Computed values

Task: estimate the r2SCAN+U result for Co6OF11 (Amm2).
Answer: elastic constant (C11) 212 GPa, elastic constant (C12) 92.8 GPa, elastic constant (C13) 102 GPa, elastic constant (C22) 208 GPa, elastic constant (C23) 31.4 GPa and elastic constant (C33) 230 GPa

Q: What does r2SCAN+U give for monoclinic CaVSi$_2$O$_6$ (C2/c)?
A: The elastic constant (C11) is 216 GPa, the elastic constant (C12) is 96.0 GPa, the elastic constant (C13) is 64.6 GPa, the elastic constant (C22) is 171 GPa, the elastic constant (C23) is 57.3 GPa and the elastic constant (C33) is 273 GPa.

Task: estimate the r2SCAN result for monoclinic MgZr$_4$Co$_2$In$_4$ (P2/m).
Answer: elastic constant (C46) 4.9 GPa

Q: What does r2SCAN give for Li3NbO4 (P2/c)?
A: The elastic constant (C46) is -28.7 GPa.

Q: What does r2SCAN give for Ta2Mn3Fe (P63/mmc)?
A: The elastic constant (C11) is 316 GPa, the elastic constant (C12) is 96.4 GPa, the elastic constant (C13) is 89.1 GPa, the elastic constant (C33) is 318 GPa and the elastic constant (C44) is 116 GPa.

Q: What does r2SCAN+rVV10 give for monoclinic La$_3$SnO (C2/m)?
A: The elastic constant (C44) is 43.4 GPa, the elastic constant (C55) is 26.1 GPa, the elastic constant (C66) is 20.7 GPa, the elastic constant (C15) is -6.5 GPa, the elastic constant (C25) is -15.7 GPa and the elastic constant (C35) is 8.8 GPa.

Task: estimate the r2SCAN result for tetragonal ordered Ba$_{0.5}$Sr$_{2.5}$Mg$_2$ (P4/mmm).
Answer: elastic constant (C11) 25.8 GPa, elastic constant (C12) 11.6 GPa, elastic constant (C13) 12.1 GPa, elastic constant (C33) 24.7 GPa, elastic constant (C44) 14.5 GPa and elastic constant (C66) 14.8 GPa

Q: What does r2SCAN give for meisserite (Na$_5$UO$_2$(HSO$_4$)(SO$_4$)$_3$·H$_2$O)?
A: The elastic constant (C44) is 16.1 GPa, the elastic constant (C55) is 23.6 GPa, the elastic constant (C66) is 14.1 GPa, the elastic constant (C14) is 3.1 GPa, the elastic constant (C15) is 2.1 GPa and the elastic constant (C16) is 6.5 GPa.